Calculated properties

Within r2SCAN+rVV10, Rb2Li2ZrTe4 [C222] is found to have an E_form of -1.20 eV/atom.